According to r2SCAN+rVV10 with HSE06 band edges, a rock-salt ThP(100) contact on orthorhombic Na2PtO2(001), coincidence cell 2 (remark: this method failed a lab check: a barrier's change between two metals on one substrate) has an electron barrier of 1.04 eV and a hole barrier of 2.14 eV.
At the r2SCAN+rVV10 with HSE06 band edges level, a bcc Cr(110) contact on hexagonal WSe2(0001) (remark: this method failed a lab check: a barrier's change between two metals on one substrate) shows an electron barrier of 0.57 eV and a hole barrier of 0.85 eV.
At the r2SCAN+rVV10 with HSE06 band edges level, a tetragonal Sn(110) contact on rhombohedral MoS2(0001) (remark: this method failed a lab check: a barrier's change between two metals on one substrate) shows an electron barrier of 0.60 eV and a hole barrier of 0.82 eV.
At the DFT-r2SCAN level, O as an interstitial at the interface of CoSi2(001) on Si0.5Ge0.5(001) (1.62×10¹⁴ per cm²) (remark: an idealized interface; this method failed its lab check) shows an electron barrier of 0.46 eV and a hole barrier of 0.14 eV.